DFT results

Zr3Zn3N (zirconium zinc nitride) (#227), (111) slab
functional: r²SCAN+rVV10
surface formation energy: 2.04 J/m²

Mg2IrSi2 (magnesium iridium silicide) (#12)
functional: r2SCAN
volume-normalized absorption cross section of a small nanosphere in water (400–700 nm): 13 μm²/μm³
volume-normalized absorption cross section of a small nanosphere in water (700–1350 nm): 6.6 μm²/μm³

K2LaCeS4 (potassium lanthanum cerium sulfide) (#10)
functional: r²SCAN+rVV10
conduction-band effective mass: 3.40 m₀

Ag7Ga5 (C2/m)
functional: r2SCAN
spectral extent of optical hyperbolicity: 0.00 eV
average imaginary part of the interband relative permittivity (800–2500 nm): 64

NiFeO(PO4) (#62)
functional: r²SCAN+U
shear modulus of elasticity: 62 GPa
modulus of elasticity: 165 GPa

La2PtPd intermetallic (#166)
functional: PET-MAD-S 1.6 (machine-learned potential)
Voigt–Reuss–Hill shear modulus: 20.44 GPa
VRH Young's modulus: 55.42 GPa
elastic modulus C11: 91.76 GPa
elastic modulus C12: 48.84 GPa
elastic modulus C13: 52.42 GPa
elastic modulus C33: 85.02 GPa

film of tetragonal Ni2B (110) on monoclinic HfO2 (11-1)
functional: r²SCAN+rVV10
remark: this method failed a lab check: work of separation
interfacial work of separation: 1.80 J/m²

Mg7Se6Te (#160)
functional: PBEsol
theoretical direct band gap: 1.374 eV

SrZnIn4 intermetallic (#63)
functional: r2SCAN
interband part of Im ε(ω) at a photon energy of 3 eV: 11
interband part of Im ε(ω) at a photon energy of 5 eV: 2.8

ZnSb2O6 (P42/mnm), electrons
functional: r²SCAN + SOC
S at carrier concentration 1e+18 cm⁻³ and T = 600 K: -407 μV K⁻¹
S at carrier concentration 1e+19 cm⁻³ and T = 600 K: -216 μV K⁻¹
S at carrier concentration 1e+20 cm⁻³ and T = 600 K: -72 μV K⁻¹

Nb4SnC2As (#187)
functional: r2SCAN
Nb–C nearest-neighbor distance: 2.20 Å
Nb–As nearest-neighbor distance: 2.66 Å
Nb–Sn nearest-neighbor distance: 2.99 Å

TaMoTe4 (tantalum molybdenum telluride) (#31)
functional: r²SCAN+D3(BJ)
DOS within ~0.4 eV of EF: 0.394 states/eV per atom

BaBi intermetallic (#187)
functional: LDA
wavenumber of the lowest-lying optical phonon at the Brillouin zone centre (negative if imaginary): 59.16 cm-1

K2Zn(H2P2O7)2·2H2O (#2), holes
functional: r²SCAN + SOC
remark: The holes are so heavy that they may hop rather than move in bands, which the calculation assumes
S at carrier concentration 1e+18 cm⁻³ and T = 900 K: 806 μV K⁻¹
S at carrier concentration 1e+19 cm⁻³ and T = 900 K: 608 μV K⁻¹
S at carrier concentration 1e+20 cm⁻³ and T = 900 K: 409 μV K⁻¹
S at carrier concentration 1e+21 cm⁻³ and T = 900 K: 211 μV K⁻¹

Ag2PbAlF8 (silver lead aluminum fluoride) (#2)
functional: r2SCAN
300 K effective density of valence-band states NV: 1.9e+20 cm⁻³
spacing between the uppermost valence band and the next one of like spin: 0.56 eV
energy distance to the opposite-spin VBM: 0.44 eV

film of WN on InGaAs2 (110)
functional: r2SCAN
interface energy E_int: -0.63 J/m²